Computed values

DFT (PBEsol) run on Al1 As2 B1 [P3m1] finished: conventional cell volume = 217.0 Å³, number of atoms in the cell = 12
rVV10 run on Co1 S5 Ta1 [Cmcm] finished: unit-cell volume = 520.7 Å³, number of formula units Z = 4
r2SCAN meta-GGA run on Al1 In2 O6 Sc1 [R3̄] finished: volume of the conventional unit cell (hexagonal axes, 30 atoms) = 336.3 Å³
r2SCAN meta-GGA run on V2FeNi3 [P4/mmm] finished: cell volume V = 68.69 Å³, number of atoms in the cell = 6, volume per atom = 11.45 Å³
r2SCAN meta-GGA run on Y2S2Te [Immm] finished: unit cell volume (Z = 2) = 303.0 Å³, volume per atom = 30.30 Å³
r2SCAN+U run on Cl6 Ga1 K2 Np1 [R3] finished: volume of the unit cell (hexagonal axes) = 991.8 Å³, number of formula units Z = 3
r2SCAN+D3(BJ) run on A-type Y2O3 [P-3m1] finished: unit cell volume = 67.01 Å³, number of atoms in the cell = 5, volume per atom = 13.40 Å³
DFT (PBEsol) run on Mo4 Ni1 Rh3 Ti8 [Pm3̄m] finished: volume of the conventional unit cell (16 atoms) = 231.8 Å³
DFT-LDA run on As2 Ga3 N1 [I4̄m2] finished: cell volume = 213.9 Å³, number of atoms in the cell = 12
PET-OMat-S (machine-learned potential) run on Fe1 Ge1 O3 [C2/c] (remark: doubtful: it relaxed to a cell whose proportions differ from the given one's by over 8%) finished: unit cell volume (Z = 8) = 476.8 Å³, volume per atom = 11.92 Å³
DFT (PBEsol) run on C3 Si1 [Pmma] finished: unit cell volume = 63.67 Å³, number of atoms in the cell = 8
r2SCAN meta-GGA run on GaAlNSb [P3m1] finished: unit cell volume (4 atoms) = 76.23 Å³
DFT (PBEsol) run on Cd4 Hg1 Se2 Te3 [Imm2] finished: cell volume = 636.5 Å³, number of formula units Z = 2, volume per atom = 31.83 Å³
r2SCAN meta-GGA run on Co4 Ni1 Pt2 Ru1 [R3̄m] finished: unit cell volume (hexagonal axes) = 309.7 Å³, number of atoms in the cell = 24
DFT (PBEsol) run on Ca1 La1 Te4 Y2 [Cmmm] finished: unit cell volume (Z = 2) = 475.1 Å³, volume per atom = 29.70 Å³
r2SCAN+rVV10 run on Mn3 O8 Te2 [C2] finished: cell volume (Z = 2) = 347.9 Å³
r2SCAN+rVV10 run on Mg1 Ni1 Ru1 Zr1 [F4̄3m] finished: volume of the unit cell (16 atoms) = 246.1 Å³
r2SCAN meta-GGA run on Mn2 O6 Ta1 Ti1 [R3] finished: volume of the conventional unit cell (hexagonal axes) = 339.9 Å³, number of atoms in the cell = 30
r2SCAN+rVV10 run on Au1 Ba1 Bi2 Rh1 [P2₁/m] finished: unit cell volume (Z = 2) = 263.1 Å³
r2SCAN meta-GGA run on Cu5 In1 [P2/m] finished: cell volume = 78.20 Å³, number of formula units Z = 1, volume per atom = 13.03 Å³
DFT (PBEsol) run on Au1 F6 Rb1 [R3̄] finished: unit cell volume (hexagonal axes, Z = 3) = 386.4 Å³
r2SCAN meta-GGA run on Al3O4(OH) [C2] finished: cell volume (Z = 4) = 286.9 Å³
PET-OMAD-S (machine-learned potential) run on Y3RuIn3Ge2 [P-62m] finished: volume of the conventional unit cell (9 atoms) = 193.1 Å³
r2SCAN+rVV10 run on RbAuBr4 [P21/c] finished: volume of the unit cell = 391.1 Å³, number of formula units Z = 2